Calculated properties

Formula & Space group & Functional & Remark & Highest longitudinal-optic (LO) polar mode frequency [cm-1] \\
\hline
SrAgInF₆ & No. 102 & DFT-r2SCAN & has imaginary modes & 512 \\
C3H3CsN2O3S & P21/c & r2SCAN and r2SCAN+rVV10 & - & 3331 \\
C₇H₇ClCoN₂O₄ & No. 15 & r2SCAN+rVV10 and HSE06 & - & 3273 \\
BaLaNiNbO₆ & No. 1 & r2SCAN+U and HSE06 & - & 762 \\
CaBi2O4 & C2/m & DFT-r2SCAN & - & 576 \\
AgSiBO₄ & No. 82 & DFT-r2SCAN & - & 1137 \\
alpha-beryllium nitride & - & DFT-r2SCAN & - & 1070 \\
AgSc(SO₄)₂ & No. 12 & DFT-r2SCAN & - & 1281 \\